When CaN6Sc3Zr2 (C2/m, No. 12) is calculated with r²SCAN, the interband ε2 at 3 eV is 5.6 and the interband ε2 at 5 eV is 6.0. When MgBi2 (I4/mmm) is calculated with r²SCAN+rVV10, the Mg–Bi nearest-neighbor distance is 3.12 angstrom. We ran r²SCAN on a NiO3Pt(0001) slab (R3c, No. 161) (remark: may be polar) and found that its surface energy γ is 1.58 J m-2. When SrAg2S2 (I41/amd) is calculated with r²SCAN, the highest LO frequency of the IR-active modes is 362 cm⁻¹. When BCo3FeY (P6/mmm, No. 191) is calculated with r²SCAN with spin–orbit coupling, the Co orbital moment for magnetization along the c axis is 0.070 Bohr magnetons and the Co orbital moment for magnetization along the a axis is 0.064 Bohr magnetons. When BiIn2Sn (Pmmn, No. 59) is calculated with r²SCAN+rVV10, the In–Bi nearest-neighbor distance is 3.05 angstrom and the In–Sn nearest-neighbor distance is 3.05 angstrom. When Br5HgRbTl2 (I4/mcm, No. 140) is calculated with r²SCAN+rVV10, the E_f is -1.06 eV/atom. When Bi4HfTi4 (I4/m, No. 87) is calculated with r²SCAN, the modulus of elasticity in shear is 27 GPa and the Young's modulus is 69 GPa.